First-principles data

r2SCAN+rVV10 gives P63mc GaN(10-10) on Pnnm RuAs2(010) an interfacial work of separation of 1.67 J/m², a d_min (film–substrate) of 1.85 Å and a potential step due to the interface dipole of -0.0715 eV.
r2SCAN+rVV10 gives Fd-3m HfW2(111) on Cmcm CaTi2O4(001) an interfacial work of separation of 3.29 J/m², a d_min (film–substrate) of 2.07 Å and a CPD of 0.95 eV.
r2SCAN+rVV10 gives cubic SrS(100) on top of rhombohedral KNdS2(10-14) an interfacial work of separation of 1.06 J/m², a d_min (film–substrate) of 2.92 Å and a potential step due to the interface dipole of -0.239 eV.
r2SCAN+rVV10 gives Fddd InOF(101) on P213 FeSi(110) an interfacial work of separation of 1.69 J/m², a d_min (film–substrate) of 1.66 Å and a potential step due to the interface dipole of 0.132 eV.
r2SCAN+rVV10 predicts that hexagonal MoC(11-20) on top of rhombohedral Ga7Te10(01-12) (remark: this method failed a lab check: work of separation) has an interfacial work of separation of 1.77 J/m².
r2SCAN+rVV10 predicts that cubic LuN(100) on top of tetragonal SrTiN2(001) has an interfacial work of separation of 0.72 J/m², a d_min (film–substrate) of 2.52 Å and a potential step due to the interface dipole of 1.36 eV.
r2SCAN+rVV10 gives orthorhombic Pd3S(001) on top of orthorhombic ZnSiN2(010) (remark: this method failed a lab check: work of separation) an interfacial work of separation of 1.57 J/m².
r2SCAN+rVV10 predicts that cubic Ag(100) on top of rhombohedral LaCuO2(11-20), coincidence cell 3 (remark: this method failed a lab check: work of separation) has an interfacial work of separation of 0.822 J/m².
r2SCAN+rVV10 gives Fm-3m BaS(100) on Fd-3m Si(110), fit 2 an interfacial work of separation of 0.631 J/m², a d_min (film–substrate) of 2.20 Å and a potential step due to the interface dipole of -2.89 eV.
r2SCAN+rVV10 gives cubic SrTl(100) on top of cubic VN(100) an interfacial work of separation of 1.33 J/m², a d_min (film–substrate) of 2.54 Å and a CPD of -1.14 eV.
r2SCAN+rVV10 predicts that cubic ScAuSn(110) on top of tetragonal Sr2TiO4(001) has an interfacial work of separation of 1.24 J/m², a d_min (film–substrate) of 1.88 Å and a potential step due to the interface dipole of 3.14 eV.
r2SCAN+rVV10 gives cubic ThTe(110) on top of hexagonal TlInS2(10-12) (remark: this method failed a lab check: work of separation) an interfacial work of separation of 1.45 J/m².
r2SCAN+rVV10 predicts that hexagonal Pt2B(10-10) on top of triclinic Ca2V2O7(001) (remark: this method failed a lab check: work of separation) has an interfacial work of separation of 1.43 J/m².
r2SCAN+rVV10 gives orthorhombic CaZrO3(001) on top of rhombohedral CaPtF6(01-12) an interfacial work of separation of 0.999 J/m², a d_min (film–substrate) of 2.24 Å and a potential step due to the interface dipole of -1.04 eV.
r2SCAN+rVV10 predicts that the Pd(001)/tetragonal zirconia-structured HfO2(001) interface (remark: this method failed a lab check: a work of adhesion's change between two substrates) has an interfacial work of separation of 1.29 J/m², a metal–substrate work of adhesion Wa (not exceeding 2σ_metal) of 1.29 J/m² and a Young–Dupré contact angle of 113 degrees.
r2SCAN+rVV10 predicts that monoclinic InNbO4(010) on top of cubic BaS(100) has an interfacial work of separation of 0.761 J/m², a d_min (film–substrate) of 2.53 Å and a potential step due to the interface dipole of 0.875 eV.
r2SCAN+rVV10 gives cubic Au(100) on top of rhombohedral Ti8C5(01-12) an interfacial work of separation of 2.74 J/m², a d_min (film–substrate) of 2.41 Å and a CPD of 1.44 eV.
r2SCAN+rVV10 gives cubic Ag(111) on top of hexagonal La(0001) an interfacial work of separation of 2.25 J/m², a d_min (film–substrate) of 2.99 Å and a CPD of 1.11 eV.
r2SCAN+rVV10 gives cubic Mg2Si(110) on top of cubic MgO(100) an interfacial work of separation of 0.491 J/m², a d_min (film–substrate) of 2.10 Å and a potential step due to the interface dipole of 1.26 eV.
r2SCAN+rVV10 predicts that Fm-3m Pt(111) on P63/mmc Cd(0001) has an interfacial work of separation of 2.85 J/m², a d_min (film–substrate) of 2.64 Å and a CPD of 1.97 eV.
r2SCAN+rVV10 gives cubic TiRu(100) on top of tetragonal MgSiAs2(101) (remark: this method failed a lab check: work of separation) an interfacial work of separation of 3.29 J/m².
r2SCAN+rVV10 gives Pbcn FeAl3Si2(001) on I4/mmm Ba2SnO4(001) (remark: this method failed a lab check: work of separation) an interfacial work of separation of 2.00 J/m².
r2SCAN+rVV10 gives cubic Pt(111) on top of orthorhombic Y3Ge5(010), coincidence cell 4 an interfacial work of separation of 3.53 J/m², a d_min (film–substrate) of 2.35 Å and a CPD of 1.89 eV.
r2SCAN+rVV10 gives the Sn(100)/Sn-terminated Zr2SnC(0001) interface an interfacial work of separation of 1.47 J/m², a metal–substrate work of adhesion Wa (not exceeding 2σ_metal) of 1.19 J/m², a Young–Dupré contact angle of 0 degrees and an interfacial distance of 2.96 Å.
r2SCAN+rVV10 gives cubic CdO(100) on top of rhombohedral Al2O3(0001) an interfacial work of separation of 1.81 J/m², a d_min (film–substrate) of 1.77 Å and a potential step due to the interface dipole of -0.216 eV.
r2SCAN+rVV10 predicts that Cmcm InVO4(011) on R-3m RbDyO2(0001) has an interfacial work of separation of 0.41 J/m², a d_min (film–substrate) of 2.85 Å and a potential step due to the interface dipole of 4.01 eV.
r2SCAN+rVV10 gives Zn(0001) on Al-ended Ti3AlC2(0001) (312 MAX structure) an interfacial work of separation of 1.85 J/m² and an interfacial distance of 2.29 Å.
r2SCAN+rVV10 gives cubic ScPtSb(110) on top of cubic HfPdSn(110) an interfacial work of separation of 3.71 J/m², a d_min (film–substrate) of 2.69 Å and a potential step due to the interface dipole of -0.21 eV.
r2SCAN+rVV10 gives rhombohedral ZnPdF6(0001) on top of rhombohedral YOF(0001) an interfacial work of separation of 0.41 J/m², a d_min (film–substrate) of 2.01 Å and a potential step due to the interface dipole of 1.38 eV.
r2SCAN+rVV10 predicts that cubic Pd3Sn(100) on top of tetragonal MoB(001) has an interfacial work of separation of 3.89 J/m², a d_min (film–substrate) of 2.03 Å and a CPD of 0.33 eV.
r2SCAN+rVV10 gives cubic Ta3Al2C(100) on top of cubic Cu(100) an interfacial work of separation of 3.55 J/m², a d_min (film–substrate) of 2.00 Å and a CPD of -0.562 eV.
r2SCAN+rVV10 gives cubic MgSc2S4(100) on top of monoclinic BiVO4(010) an interfacial work of separation of 1.10 J/m², a d_min (film–substrate) of 2.04 Å and a potential step due to the interface dipole of 1.22 eV.